Simulation summary

Within PBEsol+D3(BJ), Ga2AlAs3 in P3m1, trigonal ((0001)-plane biaxial strain: +2.4%) is found to have a reciprocal of the direction-averaged inverse hole effective mass of 0.286 m_0.
Within DFT (PBEsol), Ga2AlP3 in I-4m2, tetragonal (cell parameters taken from In2AlP3) is found to have a computed bandgap energy of 0.96 eV.
wurtz-stannite Li2CdGeO4 (temperature: 300) was studied in Boltzmann equation in PET-MAD, on a structure that the potential relaxed and DFT didn't, where its mean lattice thermal conductivity κ_L at room temperature (BTE, machine learning potential) equals 6.49 W/m·K, its largest principal value of the lattice thermal conductivity tensor at room temperature (machine learning interatomic potential, phonon BTE) equals 9.07 W/m·K, its lattice contribution to the thermal conductivity at room temperature, minimized over direction (Boltzmann equation, ML interatomic potential) equals 4.42 W/m·K, its ratio of κ_L along the most conductive direction to that along the least conductive at room temperature (Boltzmann transport, ML interatomic potential) equals 2.05, its average isotopically pure lattice thermal conductivity at room temperature (BTE, machine-learning potential) equals 6.67 W/m·K and its avg. phonon linewidth/frequency (300 K, BTE, ML potential) equals 1.7 %.
Within r2SCAN meta-GGA, KCdCrO3 in P3m1 (remark: the magnetic order is undecided) is found to have a maximum local moment m_max of 2.53 μB, a magnetization of 0.46 T and a magnetic energy difference ΔE = E_other − E_FM (lowest-energy other order) of 0.0 meV per magnetic atom.